DFT results

TM predicts that Al2Ti2O7 [No. 15] (under 3 GPa pressure) has an average volume per atom of 11.5 Å^3/atom.